DFT results

Be$_4$Si$_2$O$_7$F$_2$ (No. 44) was studied in DFT-PBE, where its ΔE$_f$ equals -2.84 eV per atom.
Within DFT-PBEsol, LiSr$_2$RhH$_6$ (No. 123) is found to have a ΔE$_f$ of -0.60 eV per atom.